crystal & space group & functional & magnetic moment per formula unit [μB] \\
\hline
FeNbO₃F₂ & Cmcm, No. 63 & PBE+U & 0.00 \\
L10 CoPt & - & WC & 2.28 \\
Al5As2 & P-4m2 & DFT (r2SCAN) & 0.00 \\
Li₂GeN₂ & P2₁/c, No. 14 & DFT (r2SCAN) & 0.00 \\
RbCoO₂ & Pbca, No. 61 & r2SCAN+U & 0.00 \\
MgCl₂ & P4₂/mnm, No. 136 & DFT (r2SCAN) & 0.00 \\
C2H2N3Cl & P21 & r2SCAN+D4 & 0.00 \\
Sc₄Pt₃AuHg₄ & P4mm, No. 99 & DFT (r2SCAN) & 0.00 \\